Computed values

With DFT-r2SCAN, we obtain for Cu₃NbSe₃S (R3m) a rms displacement along one axis at 0 K (Cu) of 0.051 Å, a rms displacement along one axis at 0 K (Nb) of 0.034 Å, a rms displacement along one axis at 0 K (Se) of 0.043 Å and a rms displacement along one axis at 0 K (S) of 0.050 Å.
Calculations on the BaGeO₃(001) [P2₁2₁2₁]/GaGeTe(0001) [R-3m] interface with r2SCAN+rVV10 yield a work of separation of 0.256 J/m², a shortest distance across of 3.19 Å and an interface dipole of -0.329 eV.
Calculations on Pm-3m TmAu(110) on P-4m2 AlInAs2(100) [zincblende (110)] with r2SCAN+rVV10 (remark: this method failed a lab check: work of separation) yield a work of separation of 1.62 J/m².
With DFT-r2SCAN, we obtain for the Zr-Ir-Pd compound Zr₂IrPd (P2₁/m) a bulk modulus of 165 GPa.
With DFT-PBEsol, we obtain for lutetium hafnate (C2/m) an electron effective mass of 0.46 electron masses.
Calculations on SnSi₂O₆ (C2/c) with DFT-r2SCAN yield an electron Frohlich coupling of 1.92, an electron polaron binding of 151 meV, an electron polaron mass of 0.72 m_e, a hole Frohlich coupling of 6.91 and a mean longitudinal polar phonon of 77 meV.
Calculations on Li₄CrCl₆F (R3m) with r2SCAN+U yield a calculated band gap of 3.06 eV.
With DFT-PBEsol, we obtain for the neutral O vacancy (next to 1 Mn and 2 W) in huebnerite manganese tungsten oxide (24-atom cell) a net spin moment of the cell of 20 μB and a largest spin moment on one atom of 4.318 μB.